DFT results

At the r2SCAN+U shifted to the HSE06 gap level, monoclinic Fe₄LuBaO₇ (space group P2₁, No. 4) shows a calculated blueshift of the absorption onset from the bandgap of 0.03 eV, a photon energy at which the direct absorption coefficient reaches 10 μm⁻¹ of 2.60 eV, a direct optical absorption coefficient α at λ = 589 nm of 0.00 per μm and an ideal solar cell efficiency for a 0.5 μm thick absorber with direct absorption only of 14.6 %.
According to r2SCAN+U+rVV10 shifted to the HSE06 gap, monoclinic Ti₃OCl₇ (space group Cm, No. 8) has a calculated blueshift of the absorption onset from the bandgap of 0.19 eV, a photon energy at which the direct absorption coefficient reaches 10 μm⁻¹ of 4.34 eV, a direct optical absorption coefficient α at λ = 589 nm of 0.00 per μm and an ideal solar cell efficiency for a 0.5 μm thick absorber with direct absorption only of 7.6 %.
At the r2SCAN shifted to the HSE06 gap level, triclinic PdAg₄F₇ (space group P1, No. 1) shows a calculated blueshift of the absorption onset from the bandgap of 0.07 eV, a photon energy at which the direct absorption coefficient reaches 10 μm⁻¹ of 1.49 eV and an ideal solar cell efficiency for a 0.5 μm thick absorber with direct absorption only of 30.5 %.
According to r2SCAN+rVV10 shifted to the HSE06 gap, hexagonal WSe₂ (space group P6̄m2, No. 187) has a calculated blueshift of the absorption onset from the bandgap of 0.12 eV, a photon energy at which the direct absorption coefficient reaches 10 μm⁻¹ of 2.09 eV and an ideal solar cell efficiency for a 0.5 μm thick absorber with direct absorption only of 20.9 %.